ordered IrSn0.5Ge0.5 (space group Pmmn, #59) | r2SCAN | elastic constant C11: 267 GPa | elastic constant C12: 136 GPa | elastic constant C13: 154 GPa | elastic constant C22: 377 GPa | elastic constant C23: 133 GPa | elastic constant C33: 214 GPa
CuO12P3Th2 (space group C2/c, #15) | r2SCAN | elastic constant C11: 171 GPa | elastic constant C12: 81.3 GPa | elastic constant C13: 57.6 GPa | elastic constant C22: 237 GPa | elastic constant C23: 99.6 GPa | elastic constant C33: 175 GPa
BEu2IN2 (space group P21/m, #11) | r2SCAN | elastic constant C11: 57.9 GPa | elastic constant C12: 34.0 GPa | elastic constant C13: 25.9 GPa | elastic constant C22: 77.5 GPa | elastic constant C23: 18.6 GPa | elastic constant C33: 58.4 GPa
B2Li2Rh3 (space group Pbam, #55) | r2SCAN | elastic constant C11: 256 GPa | elastic constant C12: 148 GPa | elastic constant C13: 115 GPa | elastic constant C22: 217 GPa | elastic constant C23: 75.7 GPa | elastic constant C33: 439 GPa